Fm-3m Ac(100) on P-3m1 MgBe2N2(10-11) by r²SCAN+rVV10 -> minimum atom–atom distance between film and substrate 3.18 Å, interface dipole barrier 0.511 eV
Fd-3m MgAl2O4(100) on Pnnm RuAs2(010) by r²SCAN+rVV10 -> minimum atom–atom distance between film and substrate 1.93 Å